Calculated properties

* MgSnS2 (#129), in the unit cell of MgSnSe2: r2SCAN meta-GGA (remark: doubtful) strong-absorption onset (α = 10 μm⁻¹) 1.746 eV, imaginary part of the refractive index at 589 nm 0.973
* PtAu2Zn7 (#156): r2SCAN meta-GGA (remark: metallic, and in good metals electrons carry most of the heat) Pugh's ratio B/G 8.62, vl 3.45 km/s, transverse acoustic velocity 1.09 km/s, average sound velocity 1.24 km/s, Debye temperature θD 145 K, minimum phonon thermal conductivity 0.48 W/mK
* Mg8Ir2Pd (#71): r2SCAN meta-GGA reflectance (λ = 450 nm) 51 %, reflectance (λ = 550 nm) 60 %, reflectance (λ = 633 nm) 63 %, reflectance (λ = 650 nm) 63 %
* amorphous TiO2-La2O3 (25.8 mol% La2O3, balance TiO2): r2SCAN+rVV10 (remark: a learned potential made the glass; this method failed its lab check; its conductivities tend to be low) harmonic Allen-Feldman heat conductivity at room temperature 0.823 W/mK, 300 K thermal diffusivity 0.349 mm²/s
* wurtzite aluminum antimonide (#186), for T = 300 K: r2SCAN+rVV10 force from third-order IFCs as % of that from second-order IFCs at classical thermal displacements 17, 4ph percentage of the scattering rate of heat-carrying modes 22, percentage contribution of tunneling to thermal conductivity 0.00
* Cs2CdSn3Se8 (#19), H_i center, Δμ at the growth limit of lowest defect ΔHf: r2SCAN+rVV10 with HSE06 band edges energy of formation for net charge +1 with the electron chemical potential at the VBM 0.06 eV, energy of formation for net charge -1 with the electron chemical potential at the VBM 3.57 eV
* YAs deposited on Si(110): r2SCAN with HSE06 band edges (remark: this method failed its lab check) electron barrier height 0.45 eV, hole barrier height 0.67 eV
* InSb3Se2Te4 (#44): HSE06 hybrid DFT (remark: doubtful: it includes the strain energy of another functional's geometry) formation energy -0.01 eV/atom
* Fm-3m NbN(100)/F-43m CuI(110) interface: r2SCAN+rVV10 shortest nearest-neighbor distance across the interface 1.93 Å, interface dipole (ID) -0.798 eV
* Sc2I3Br (#12): r2SCAN+rVV10 nearest-neighbour Sc–Br distance 2.78 Å, nearest-neighbour Sc–I distance 2.89 Å
* half-Heusler HfCoSb: r2SCAN meta-GGA formation energy relative to the convex hull 0.0 meV per atom, cohesive energy of the solid 5.24 eV/atom, density 10.89 g/cc, formation energy with SOC -0.690 eV/atom
* chalcopyrite cadmium germanium arsenide: rev-vdW-DF2 elastic constant C33 72.3 GPa, elastic constant C44 36.8 GPa, elastic constant C66 35.3 GPa [lab value: C33 = 86.6 GPa (single crystal), C44 = 42.1 GPa (chalcopyrite, single crystal, 290 K, ultrasonic wave velocity), C66 = 42.3 GPa (single crystal)]
* C12H12S4 (#14), under an applied pressure of 6 GPa: TASK average electron effective mass 3.80 mₑ
* TaWV2S8 (#156), neutral v_S center (site 4 of 8), 36 atoms per supercell: PBEsol+DMFT largest lasting magnetic moment of any d shell in the paramagnetic regime 0.516 μ_B, maximum short-time (τ = 0) d-shell moment 1.820 μ_B
* Sr2CuZnO2Se2 (#156): r2SCAN + spin-orbit coupling Cu orbital magnetic moment (spin quantization axis along c) 0.016 μ_B, orbital contribution to the Cu magnetic moment with spins oriented along the a axis 0.042 μ_B
* Ni5Cu (#123): r2SCAN meta-GGA zz component of the Cu electric-field-gradient tensor in its principal axis system -0.16 ×10²¹ V/m², ηQ(Cu) 0.00, Cu quadrupolar coupling magnitude 0.846 MHz, position of the highest-frequency peak in the copper NQR spectrum 0.423 MHz
* La2Cu2O5 (#84): r2SCAN+U zz component of the La electric-field-gradient tensor in its principal axis system -9.66 ×10²¹ V/m², ηQ(La) 0.55, La quadrupolar coupling magnitude 48.1 MHz, position of the highest-frequency peak in the lanthanum NQR spectrum 9.98 MHz, zz component of the Cu electric-field-gradient tensor in its principal axis system -3.21 ×10²¹ V/m², ηQ(Cu) 0.09
* Rb2Pt(IO3)6 (#148), for T = 600 K: r2SCAN meta-GGA κL along a in a single 100 nm grain 0.88 W/mK, lattice thermal conductivity along the b axis within a single 100 nm grain 0.88 W/mK, lattice thermal conductivity along the c axis within a single 100 nm grain 0.83 W/mK
* Pmn21 AgCd2GaS4(010) contacted by P6/mmm SrPd5(10-10): r2SCAN+rVV10 with HSE06 band edges (remark: this method failed a lab check: a barrier's change between two metals on one substrate) electron barrier height 0.88 eV, hole barrier height 1.34 eV
* Sr2Ir (#225): r2SCAN meta-GGA resistivity temperature coefficient α at room temperature 0.34 % per K, 77 K resistivity 9.5 micro-ohm cm, resistivity of a 8 nm nanowire along the most favorable of the three axes at room temperature 56 micro-ohm cm, electronic mean free path λ at room temperature weighted by contribution to the current 4.5 nm, Drude lifetime τD at room temperature 9.9 fs, κe (Wiedemann–Franz, 300 K) 17 W/mK
* Cs3Sc3ZrS8 (R-3m): r2SCAN+rVV10 valence-band hole effective mass within the ab plane 0.50 mₑ, hole effective mass along [001] 21 mₑ
* Rb2CuPS4 (Fddd): r2SCAN+rVV10 electron mass parallel to the c-axis 1.1 mₑ, effective mass of electrons along the crystallographic b axis 1.8 mₑ, electron effective mass along the a axis 5.0 mₑ
* Ga2AlPTe3 (#8): MACE-MPA-0 (machine-learned potential) atomic volume 28.7 A^3/atom
* K3Pb2PaS6 (#12), for T = 300 K: r2SCAN+rVV10 κL along a in a single 100 nm grain 1.2 W/mK, lattice thermal conductivity along the b axis within a single 100 nm grain 1.1 W/mK, lattice thermal conductivity along the c axis within a single 100 nm grain 0.78 W/mK